DFT results

Ga2CdSe3Te (space group P1) by DFT-LDA => reciprocal of the direction-averaged inverse hole effective mass 0.261 mₑ